Calculated properties

Mn-Fe compound MnFe₄ [I4/m]
functional: r²SCAN
resistivity × MFP, worst axis: 11.8 ×10⁻¹⁶ Ω m²
degree of spin polarization of the current: 56 %

Zr-Ti-Rh compound Zr₃TiRh₂ [P4/mmm]
functional: r²SCAN
resistivity × MFP, worst axis: 30.8 ×10⁻¹⁶ Ω m²

HfTa₅B₄ (hafnium tantalum boride) [P4/m]
functional: r²SCAN
resistivity × MFP, worst axis: 15.3 ×10⁻¹⁶ Ω m²

La₆P₃Se₂S [C2/m]
functional: r2SCAN+rVV10
resistivity × MFP, worst axis: 22.6 ×10⁻¹⁶ Ω m²

La₃Zn₂Si₂ (lanthanum zinc silicide) [C2/m]
functional: r²SCAN
resistivity × MFP, worst axis: 26.5 ×10⁻¹⁶ Ω m²

Sc2MgZr4 [Cmmm]
functional: r²SCAN
resistivity × MFP, worst axis: 33.6 ×10⁻¹⁶ Ω m²
degree of spin polarization of the current: -8 %

Tl₃Mn₂HfSe₆ (thallium manganese hafnium selenide) [C2/m]
functional: r2SCAN+rVV10
resistivity × MFP, worst axis: 75.5 ×10⁻¹⁶ Ω m²
degree of spin polarization of the current: 53 %

Ti₂Te₃ (titanium telluride) [P2₁/m]
functional: r2SCAN+rVV10
resistivity × MFP, worst axis: 210 ×10⁻¹⁶ Ω m²
degree of spin polarization of the current: 87 %

PdPtSi (palladium platinum silicide) [Pnma]
functional: r²SCAN
resistivity × MFP, worst axis: 44.8 ×10⁻¹⁶ Ω m²

Sc-Pd-Zn compound Sc₂Pd₂Zn₃ [C2/m]
functional: r²SCAN
resistivity × MFP, worst axis: 19.4 ×10⁻¹⁶ Ω m²

V-W-Al compound V₆W₅Al [Immm]
functional: r²SCAN
resistivity × MFP, worst axis: 12.9 ×10⁻¹⁶ Ω m²

Ni-Rh-Ga compound NiRh₄Ga₃ [R3̄m]
functional: r²SCAN
resistivity × MFP, worst axis: 25.5 ×10⁻¹⁶ Ω m²
degree of spin polarization of the current: 53 %

HfNi₇As₂ (hafnium nickel arsenide) [I4/mmm]
functional: r²SCAN
resistivity × MFP, worst axis: 25.9 ×10⁻¹⁶ Ω m²
degree of spin polarization of the current: 3 %

Ca₄Ir₈P₇ (calcium iridium phosphide) [P2₁/m]
functional: r²SCAN
resistivity × MFP, worst axis: 70.7 ×10⁻¹⁶ Ω m²

Mg-Al-Sn compound Mg₂AlSn [I4/mmm]
functional: r²SCAN
resistivity × MFP, worst axis: 10.6 ×10⁻¹⁶ Ω m²

RuPd2In3 [P4/mmm]
functional: r²SCAN
resistivity × MFP, worst axis: 15.1 ×10⁻¹⁶ Ω m²